Simulation summary

When ReH2Br6 (P21/c) is calculated with r²SCAN+rVV10, the hole mass (at 12° from [10−1]) is 5.3 m_e, the hole mass (along b) is 9.5 m_e and the hole mass (at 31° from [101]) is 11 m_e.
When C14H22Cl4N4 (#2) is calculated with r²SCAN+rVV10, the hole mass (at 10° from b) is 4.3 m_e, the hole mass (at 14° from [10−1]) is 13 m_e and the hole mass (at 27° from a) is 34 m_e.
When RbK2PaS4 (#10) is calculated with r²SCAN+rVV10, the hole mass (along b) is 1.1 m_e, the hole mass (at 8° from c) is 1.3 m_e and the hole mass (at 8° from the normal to the bc plane) is 1.7 m_e.
When PbEu3I8 (#156) is calculated with r²SCAN+rVV10, the hole mass (in the ab plane) is 12 m_e.
When Mn2Fe3V(PO4)6 (#146) is calculated with r²SCAN+U, the hole mass (in the ab plane) is 12 m_e and the hole mass (along c) is 2.5 m_e.
When C16H12O5 (#2) is calculated with r²SCAN+rVV10, the hole mass (at 5° from a) is 1.5 m_e, the hole mass (at 20° from [11−1]) is 13 m_e and the hole mass (at 16° from [111]) is 44 m_e.
We ran r²SCAN+rVV10 on TlBaPb2Cl8 (#47) and found that its hole mass (along b) is 1.6 m_e, its hole mass (along c) is 10 m_e and its hole mass (along a) is 13 m_e.
We ran DFT-r2SCAN on CuRhS2 (#160) and found that its hole mass (in the ab plane) is 2.1 m_e and its hole mass (along c) is 2.1 m_e.